Computed values

beta-Hf by GGA-PBEsol → unit-cell volume (2 atoms) 42.53 Å³, volume per atom 21.27 Å³
Hf3ZrO8 (P1) by GGA-PBE → unit-cell volume (12 atoms) 141.1 Å³
orthorhombic barium copper hydride BaCuH3 (#36) by r²SCAN → unit-cell volume (20 atoms) 283.8 Å³
cubic copper cobalt oxide CuCoO2 (#199) by r2SCAN+U → unit-cell volume 783.4 Å³, number of formula units Z 12
tetragonal Ge1 O8 Si3 (#81) by rigid-ion Morse (force field) (remark: doubtful) → unit-cell volume 215.1 Å³, number of formula units Z 1, volume per atom 17.93 Å³
tetragonal Br2 K2 Na2 O1 (#139) by PBE+D3(BJ) → unit-cell volume 386.7 Å³, number of atoms in the cell 14
rhombohedral As2 O3 (#160) by r²SCAN → unit-cell volume (hexagonal axes, Z = 3) 279.3 Å³
orthorhombic Pb1 Se1 Sn2 Te3 Zn1 (#38) by GGA-PBEsol → unit-cell volume (Z = 2) 473.2 Å³
Ba2Pd4Ge3As (P-4m2) by r²SCAN → unit-cell volume (10 atoms) 211.9 Å³, volume per atom 21.19 Å³
orthorhombic rubidium hafnium selenide Rb2HfSe3 (#63) by r2SCAN+rVV10 → unit-cell volume 805.0 Å³, number of atoms in the cell 24
Au3Ag (Cmmm) by GGA-PBEsol → unit-cell volume (8 atoms) 135.2 Å³
tetragonal lithium calcium nitride Li6Ca2N (#123) by r2SCAN+rVV10 → unit-cell volume (Z = 1) 197.3 Å³
α-La2S3 by LAK → unit-cell volume 524.4 Å³, number of formula units Z 4
tetragonal zirconium niobium carbide ZrNbC2 (#123) by GGA-PBEsol → unit-cell volume 47.23 Å³, number of formula units Z 1
tetragonal Sr-Zn-Ga compound Sr2ZnGa7 (#115) by r2SCAN+rVV10 → unit-cell volume (10 atoms) 203.3 Å³
triclinic iron vanadium oxide Fe9V3O16 (#1) by r2SCAN+U → unit-cell volume 303.8 Å³, number of formula units Z 1
hexagonal niobium nitride NbN (#189) by PET-MAD-S 1.6 (machine-learned potential) → unit-cell volume 68.94 Å³, number of formula units Z 3, volume per atom 11.49 Å³
V8Ta (I4/mmm) by GGA-PBEsol → unit-cell volume (Z = 2) 245.0 Å³
orthorhombic W-Ag compound W3Ag (#65) by GGA-PBE → unit-cell volume (Z = 2) 131.6 Å³, volume per atom 16.45 Å³
santite (KB5O6(OH)4·2H2O) by r2SCAN+rVV10 → unit-cell volume (104 atoms) 1070 Å³, volume per atom 10.29 Å³
Zr2Rh2BiSb (P-4m2) by LDA → unit-cell volume (Z = 1) 124.3 Å³, volume per atom 20.72 Å³
triclinic As4 C12 F31 I1 N12 (#1) by HSE06+D3 → unit-cell volume (Z = 1) 855.6 Å³
hexagonal Zr-Rh-Ni-Ga compound Zr3Rh2NiGa3 (#189) by BEEF-vdW → unit-cell volume (Z = 1) 152.1 Å³
rhombohedral potassium scandium bismuth oxide KScBi2O6 (#146) by SevenNet-0 (machine-learned potential) → unit-cell volume (hexagonal axes, 30 atoms) 464.8 Å³
hexagonal lanthanum gold telluride La6AuTe2 (#189) by r2SCAN+rVV10 → unit-cell volume (9 atoms) 283.9 Å³
monoclinic Zr-Mo compound Zr5Mo (#12) by r²SCAN → unit-cell volume 262.0 Å³, number of formula units Z 2, volume per atom 21.83 Å³
rhombohedral hafnium tantalum molybdenum carbide HfTa2MoC4 (#160) by GGA-PBEsol → unit-cell volume (hexagonal axes, 24 atoms) 264.5 Å³, volume per atom 11.02 Å³
monoclinic O6 Si2 Ti1 (#5) by GGA-PBEsol → unit-cell volume 265.5 Å³, number of formula units Z 2, volume per atom 14.75 Å³
half-Heusler LiInSn (F-43m) by r²SCAN → unit-cell volume 302.5 Å³, number of formula units Z 4
orthorhombic Nb-Ni-Ir-Pt compound NbNiIrPt (#47) by HISS → unit-cell volume (Z = 1) 55.85 Å³
Ti2MoS2Se4 (P3m1) by vdW-DF2 → unit-cell volume (9 atoms) 213.3 Å³
hexagonal barium iron oxide BaFe12O19 (#194) by r2SCAN+U → unit-cell volume 702.1 Å³, number of formula units Z 2